DFT results

When conduction-band electrons in laurionite-type Pb(OH)I is calculated with HSE06 with spin–orbit coupling, the Seebeck coefficient at room temperature and a carrier concentration of 1e+18 cm⁻³ is -583 μV/K, the Seebeck coefficient at room temperature and a carrier concentration of 1e+19 cm⁻³ is -387 μV/K, the Seebeck coefficient at room temperature and a carrier concentration of 1e+20 cm⁻³ is -202 μV/K and the Seebeck coefficient at room temperature and a carrier concentration of 1e+21 cm⁻³ is -63 μV/K. When hole transport in Bi(HSeO₃)(SeO₃) in Cmc2₁, no. 36 is calculated with HSE06 with spin–orbit coupling, the Seebeck coefficient at room temperature and a carrier concentration of 1e+18 cm⁻³ is 651 μV/K, the Seebeck coefficient at room temperature and a carrier concentration of 1e+19 cm⁻³ is 454 μV/K, the Seebeck coefficient at room temperature and a carrier concentration of 1e+20 cm⁻³ is 260 μV/K and the Seebeck coefficient at room temperature and a carrier concentration of 1e+21 cm⁻³ is 101 μV/K.